DFT results

[r2SCAN+rVV10] intermetallic Ce2AmBi3 (P-3m1): average QTAIM atomic volume of Ce = 24.1 Å³, average QTAIM atomic volume of Am = 24.9 Å³, average QTAIM atomic volume of Bi = 44.8 Å³
[r2SCAN meta-GGA] intermetallic TiRuIrGa (F-43m): average QTAIM atomic volume of Ti = 8.6 Å³, average QTAIM atomic volume of Ru = 16.7 Å³, average QTAIM atomic volume of Ir = 19.8 Å³, average QTAIM atomic volume of Ga = 10.9 Å³
[r2SCAN meta-GGA] Mg3Pd7Si4 (magnesium palladium silicide) (C2/m): average QTAIM atomic volume of Mg = 6.0 Å³, average QTAIM atomic volume of Pd = 20.3 Å³, average QTAIM atomic volume of Si = 14.7 Å³
[r2SCAN+U] Sr5Pu3O12 (Amm2): average QTAIM atomic volume of Sr = 16.8 Å³, average QTAIM atomic volume of Pu = 15.7 Å³, average QTAIM atomic volume of O = 15.3 Å³
[r2SCAN+rVV10] Cs6AuH3F2 (C2/m): average QTAIM atomic volume of Cs = 39.3 Å³, average QTAIM atomic volume of Au = 43.2 Å³, average QTAIM atomic volume of H = 20.3 Å³, average QTAIM atomic volume of F = 19.2 Å³
[r2SCAN meta-GGA] Yb2RhRuO6 (C2/m): average QTAIM atomic volume of Yb = 13.0 Å³, average QTAIM atomic volume of Rh = 11.7 Å³, average QTAIM atomic volume of Ru = 10.9 Å³, average QTAIM atomic volume of O = 11.1 Å³
[r2SCAN meta-GGA] Eu3Ga2P4 (C2/c): average QTAIM atomic volume of Eu = 20.9 Å³, average QTAIM atomic volume of Ga = 14.9 Å³, average QTAIM atomic volume of P = 29.9 Å³
[r2SCAN+rVV10] Li2InBr3 (lithium indium bromide) (P-4m2): average QTAIM atomic volume of Li = 3.8 Å³, average QTAIM atomic volume of In = 29.1 Å³, average QTAIM atomic volume of Br = 40.7 Å³